Computed values

| crystal | space group | functional | result |
|---|---|---|---|
| W2Rh5Pt | Amm2 | DFT-r2SCAN | E_hull 6 meV/atom; atomization energy per atom 6.38 eV atom⁻¹; density of states at the Fermi level 0.78 per eV per atom; γ_bare 14.72 mJ/(mol K²); calculated density 15.71 g/cm³; energy of formation including the spin-orbit interaction -0.272 eV atom⁻¹ |
| LaGa2Ge2 | I4/mmm | DFT-r2SCAN | E_hull 92 meV/atom; atomization energy per atom 3.91 eV atom⁻¹; density of states at the Fermi level 0.38 per eV per atom; γ_bare 4.40 mJ/(mol K²); calculated density 6.63 g/cm³ |